Simulation summary

Q: What does r2SCAN give for Co6S7 [R3m, #160]?
A: The unit cell volume (hexagonal axes, Z = 3) is 643.9 Å³.

Q: What does r2SCAN give for CuAl2O4 [Fd-3m]?
A: The unit cell volume is 527.5 Å³ and the number of atoms in the cell is 56.

Task: estimate the r2SCAN result for YMgRhSi2 [C2/m, #12].
Answer: volume of the conventional unit cell 368.2 Å³ and number of atoms in the cell 20

Q: What does HSEsol give for Ba2YGaTe5 [Cmc2_1, #36]?
A: The unit-cell volume is 1243 Å³ and the number of atoms in the cell is 36.

Task: estimate the r2SCAN result for Na3MgNbO5 [C2, #5].
Answer: volume of the unit cell (40 atoms) 452.0 Å³

Q: What does PBE+D4 give for LiF [Fm-3m]?
A: The unit cell volume is 66.06 Å³ and the number of formula units Z is 4.

Task: estimate the SevenNet-0+D3(BJ) (machine-learned potential) result for Ba3ZrTi2O9 [P-3m1, #164].
Answer: conventional cell volume (15 atoms) 203.7 Å³

Task: estimate the r2SCAN result for Hf5Ti3Mo6 [Pm, #6].
Answer: unit cell volume 249.1 Å³ and number of formula units Z 1

Task: estimate the PBE result for Cd2HgZnSe4 [P3m1, #156].
Answer: volume of the unit cell 227.9 Å³ and number of formula units Z 1

Q: What does sX-LDA give for T2-MgAl2C2 [P-3m1, #164]?
A: The volume of the unit cell (5 atoms) is 54.48 Å³ and the volume per atom is 10.90 Å³.

Task: estimate the PBEsol result for KYPdO3 [Imm2, #44].
Answer: cell volume V (Z = 2) 164.0 Å³ and volume per atom 13.67 Å³

Q: What does r2SCAN+rVV10 give for WMoS4 [P-3m1]?
A: The conventional cell volume is 434.2 Å³ and the number of formula units Z is 4.

Task: estimate the HSE06 result for Co2Ni3Ru3 [Immm, #71] (remark: doubtful).
Answer: cell volume V 202.2 Å³, number of formula units Z 2 and volume per atom 12.64 Å³

Q: What does HSE06 give for Ba3Sc2ZrS7O2 [C2/m, #12]?
A: The unit cell volume (Z = 2) is 672.2 Å³.

Q: What does PBE give for Cd2HfTiO6 [R3]?
A: The conventional cell volume (hexagonal axes) is 386.1 Å³, the number of formula units Z is 3 and the volume per atom is 12.87 Å³.

Task: estimate the rev-vdW-DF2 result for YZrN2 [R-3m].
Answer: cell volume V (hexagonal axes, 12 atoms) 157.3 Å³